[PBEsol] AlAgGeO₄ (No. 82): unit cell volume = 595.3 Å³, number of atoms in the cell = 42
[PET-OMat-S (machine-learned potential)] aluminum arsenide (AlAs): unit cell volume = 188.5 Å³, number of formula units Z = 4
[rev-vdW-DF2] AuGaTe2 (I-42d): unit cell volume = 487.5 Å³, number of atoms in the cell = 16
[PBEsol] Ag₄Rb₂Fr₂TeSe₃ (No. 8): unit cell volume = 758.8 Å³, number of formula units Z = 2
[SevenNet-0 (machine-learned potential)] Hf2Zr4CN5 (P3m1): unit cell volume (Z = 1) = 146.9 Å³, volume per atom = 12.24 Å³
[r²SCAN+rVV10] cesium monoxide (Cs₂O) (No. 62): unit cell volume (12 atoms) = 387.2 Å³
[PBEsol] KLi4NBr2 (R-3m): unit cell volume (hexagonal axes, Z = 3) = 428.1 Å³, volume per atom = 17.84 Å³
[PBEsol+D3(BJ)] CaCd2As2 (P-3m1): unit cell volume = 111.9 Å³, number of atoms in the cell = 5, volume per atom = 22.38 Å³